Simulation summary

With G0W0@r2SCAN, before the exciton, we obtain for the titanium tin oxide Ti2Sn3O10 (P-42_1m) a computed Eg (G0W0, no excitonic correction) of 3.49 eV.